{"compound": "cubic TiTe₃O₈", "space_group": "Ia3̄", "method": "hybrid DFT (HSE06)", "ΔEf [eV/atom]": -1.52}
{"compound": "orthorhombic manganese cobalt arsenide (MnCoAs₂)", "space_group": "Pmc2₁", "method": "DFT (r2SCAN)", "ΔEf [eV/atom]": -0.26}
{"compound": "SrAgAs", "space_group": "P63/mmc", "method": "DFT (r2SCAN)", "ΔEf [eV/atom]": -0.93}
{"compound": "monoclinic RaCa₇W₇MoO₃₂", "space_group": "C2", "method": "r²SCANh", "ΔEf [eV/atom]": -2.81}